At the DFT (r2SCAN) level, ZnAgZr (C2/m) shows a ρ × λ (worst axis) of 19.1 ×10⁻¹⁶ Ω m².